Computed values

Crystal  Symmetry  Case  Theory  Result
tetragonal SnNiRhLaSb  P4/nmm, tetragonal  (100) facet, 4.4 Å thick  PBEsol+DMFT  electronic heat capacity coefficient γ 10.690 mJ/(mol K²)
YPd6Au6  Immm  -  DFT-r2SCAN  energy above hull 72 meV/atom; cohesive energy 4.08 eV/atom; states at Fermi level 0.44 per eV per atom; unenhanced Sommerfeld coefficient 13.4 mJ/(mol K²); density 13.85 g/cm³; formation energy with spin-orbit coupling -0.293 eV/atom
orthorhombic Ga4Pt2Ba  Immm, orthorhombic  -  DFT-r2SCAN  energy above hull 15 meV/atom; cohesive energy 4.28 eV/atom; states at Fermi level 0.33 per eV per atom; unenhanced Sommerfeld coefficient 5.53 mJ/(mol K²); density 9.94 g/cm³; formation energy with spin-orbit coupling -0.728 eV/atom
orthorhombic CrAlMgS4  Imma, orthorhombic  -  DFT-r2SCAN  isochoric heat capacity (50 K) 18.2 J/(mol K); isochoric heat capacity (100 K) 66.5 J/(mol K); isochoric heat capacity (200 K) 128.8 J/(mol K); isochoric heat capacity (298 K) 151.2 J/(mol K); isochoric heat capacity (600 K) 168.0 J/(mol K); isochoric heat capacity (1000 K) 172.2 J/(mol K)